First-principles data

crystal; space group; functional; enthalpy of formation [eV/atom]
CaLaSe2; P4/mmm; DFT (LDA); -2.04
CdZn6Te7; R3m; MACE-MPA-0 (machine-learned potential); -0.49